{"formula": "Pd3Cu3Zn2Al4", "sg": "No. 164", "xc": "DFT-r2SCAN", "magnetic moment [μB per formula unit]": 0.00}
{"formula": "silicon nitride (Si3N4)", "sg": "No. 10", "xc": "DFT-r2SCAN", "magnetic moment [μB per formula unit]": 0.00}
{"formula": "Ni2MnFe", "sg": "No. 123", "xc": "DFT-HSE06", "magnetic moment [μB per formula unit]": 7.91}
{"formula": "Fe7Pt2Co5", "sg": "No. 123", "xc": "TASK", "remark": "another spin order may be lower", "magnetic moment [μB per formula unit]": 31.05}